According to r2SCAN, Rh$_2$GeAs [Pmc2$_1$] has a Drude plasma frequency of 3.63 eV, a root-mean-square Fermi velocity of 6.91 ×10⁵ m/s, an electrical resistivity times electron MFP of 26.1 ×10⁻¹⁶ Ω m², a minimum plasma frequency of 2.73 eV, a plasma frequency along the direction where it is highest of 4.74 eV and a ρ$_{0λ}$ along the best axis of 15.3 ×10⁻¹⁶ Ω m².
According to r2SCAN, ZnFe$_2$S$_4$ [Pmn2$_1$] has an E$_{form}$ of -0.61 eV per atom.
At the r2SCAN level, PdCu6Zn [Fm-3m] (spin-orbit: if heavy) shows a ρ$_{ph}$(300 K) along the best-conducting direction (r2SCAN, SOC-corrected where applicable) of 5.43 μΩ cm, a resistivity anisotropy ρ$_{max}$/ρ$_{min}$ (r2SCAN, with any spin-orbit correction) of 1.00, a phonon contribution to the resistivity at 77 K from Ziman's formula with the r2SCAN functional and any spin-orbit coupling (SOC) correction of 0.87 μΩ cm, a phonon-limited TCR at 300 K (r2SCAN, including any SOC correction) of 0.360 % per K, a Drude relaxation time at 300 K (r2SCAN, with any spin-orbit correction) of 26.6 fs and an unscreened plasma frequency (r2SCAN, spin-orbit corrected where applicable) of 5.83 eV.
At the HSE06 level, NiCoP$_2$O$_7$ [C2] shows a calculated direct band gap of 4.92 eV.
At the r2SCAN+rVV10 level, K2Sn2S3 [I213] shows a V$_{zz}$(K) of 0.89 ×10²¹ V/m², an EFG asymmetry parameter η at the K site of 0.00, a magnitude of C$_Q$(K) of 1.30 MHz, a maximum potassium nuclear quadrupole resonance (NQR) frequency of 0.649 MHz, a V$_{zz}$(Sn) of -11.7 ×10²¹ V/m² and an EFG asymmetry parameter η at the Sn site of 0.00.
According to r2SCAN, Ni5Cu [P-6m2] has a V/N of 10.7 A^3/atom.
According to PBEsol, Cd$_6$MgTe$_7$ [R3m] has an elastic Debye temperature θ$_D$ of 162.6 K.
According to r2SCAN+rVV10, GaGe$_2$SbSe$_5$ [P3m1] has a density of states within about 0.2 eV of the Fermi energy of 0.233 states/eV per atom.
At the r2SCAN+rVV10 level, I4/mmm In(101) on Fm-3m PbSe(111) shows a shortest nearest-neighbor distance across the interface of 2.74 Å.
At the r2SCAN+U level, NaCeVF$_6$ [P$\bar{3}$1c] shows a total magnetic moment per atom of 0.00 μB/atom.
At the r2SCAN+rVV10 level, C4H4N6O7 [P-1] shows a calculated bandgap of 2.75 eV.
At the r2SCAN+rVV10 level, Sr2Bi3 [Pnna] shows a bismuth 6s occupation number per atom of 1.9, a Bi 6s-band center vs. E$_F$ (occupied states) of -10.60 eV, a bismuth 6p occupation number per atom of 3.9 and a Bi 6p-band center vs. E$_F$ (occupied states) of -2.09 eV.